orthorhombic ScYN2 (space group Pmmn, #59) by DFT-r2SCAN → unit cell volume (Z = 2) 104.7 Å³, volume per atom 13.09 Å³
triclinic Ta6VZr3Si8 (space group P1, #1) by MACE-MPA-0 (machine-learned potential) → unit cell volume 296.5 Å³, number of atoms in the cell 18
Pd3Cd4 (space group Immm) by DFT-PBEsol → unit cell volume (Z = 2) 238.7 Å³
rhombohedral Al8ZrC7 (space group R-3m, #166) by DFT-r2SCAN → unit cell volume (hexagonal axes, Z = 3) 559.7 Å³, volume per atom 11.66 Å³